Task: estimate the r2SCAN+rVV10 result for TaNb$_2$Te$_6$ (space group C2/m).
Answer: first-neighbor distance r(Nb–Te) 2.75 Å and first-neighbor distance r(Ta–Te) 2.78 Å

Q: What does r²SCAN give for Sr$_2$NiGa$_3$ (space group Pmm2)?
A: The real dielectric function ε$_1$(633 nm) is -7.3 and the ε$_2$ at 633 nm is 12.

Task: estimate the r2SCAN+rVV10 result for Co$_2$FeRuS$_5$ (space group I$\bar{4}$).
Answer: highest magnetic moment on any atom 2.88 μB, saturation magnetization 0.06 T, unsigned degree of spin polarisation at E$_F$ 11 % and magnetic energy difference ΔE = E$_{other}$ − E$_{FM}$ (lowest-energy other order) -71 meV per magnetic atom

Task: estimate the r2SCAN+rVV10 result for Ba2SrIr (space group Cmmm).
Answer: E$_f$ -0.13 eV atom⁻¹

Task: estimate the HSE result for Cs$_2$Be$_2$F$_7$ (space group C2/m).
Answer: computed spin-resolved band gap (one channel) 9.56 eV

Q: What does r²SCAN give for W$_3$NiB$_3$ (space group Cmcm)?
A: The real dielectric function ε$_1$(633 nm) is 4.1 and the ε$_2$ at 633 nm is 26.

Q: What does r2SCAN with HSE06 band edges give for the point defect $\mathrm{V_{B}}$ in CaGaO(BO$_3$) (space group Ccc2)?
A: The E(+/2+) - E$_{VBM}$ is 1.22 eV, the E$_{CBM}$ - E(+/2+) is 4.64 eV, the E(0/+) - E$_{VBM}$ is 2.52 eV, the E$_{CBM}$ - E(0/+) is 3.33 eV, the E(−/0) - E$_{VBM}$ is 3.06 eV and the E$_{CBM}$ - E(−/0) is 2.80 eV.

Task: estimate the GGA-PBEsol result for Pb2Hf7O16 (space group R-3) (+3.6% shear strain between [1-100] and [0001]) (remark: doubtful).
Answer: orientationally averaged effective hole mass (harmonic average) 1.022 m_e

Q: What does r²SCAN give for the (100) facet of A15 Cr$_3$Ge (outermost layer Cr$_2$Ge, subsurface Cr)?
A: The WF is 4.66 eV.

Task: estimate the r2SCAN with HSE06 band edges result for the point defect $\mathrm{S_{As}}$ in Sr$_2$Zn$_2$As$_3$ (space group C2/m) (4i site, fractional coordinates 0.35, 0, 0.71, growth regime where this defect forms most readily).
Answer: energy of defect formation with the Fermi level at the gap centre 1.51 eV

Task: estimate the r²SCAN result for tetragonal scheelite BiVO$_4$ (T/K = 300).
Answer: cubic force at classical thermal amplitudes (% of harmonic) 14, 4ph percentage of the scattering rate of heat-carrying modes 20 and percentage of κ$_{lat}$ carried by phonon coherences 38

Task: estimate the r2SCAN+U result for MnRhPuO6 (space group C2/c).
Answer: m$_e$* at 13° from [101] 0.81 m_e, m$_e$* at 17° from [10$\bar{1}$] 3.4 m_e and effective mass of electrons along the crystallographic b axis 4.6 m_e

Task: estimate the HSE result for CeP$_2$S$_6$ (space group P4$_2$/m).
Answer: computed E$_g$ 1.73 eV

Task: estimate the r²SCAN result for FePt$_2$Cu (space group I4/mmm).
Answer: average partial charge on iron by Bader partitioning 0.94 e, average partial charge on platinum by Bader partitioning -0.63 e and average partial charge on copper by Bader partitioning 0.31 e

Task: estimate the rSCAN result for NaLiTe (space group P4/nmm).
Answer: orientationally averaged effective hole mass (harmonic average) 0.524 m_e

Q: What does r2SCAN+rVV10 shifted to the HSE06 gap give for Cs$_3$Ce$_2$AgS$_6$ (space group C2/m)?
A: The refractive index approximately perpendicular to (001) at a wavelength of 589 nm is 2.48, the real part of the refractive index for E ∥ b at 589 nm is 3.28 and the index of refraction at 589 nm along a principal axis tilted 6° from a is 3.65.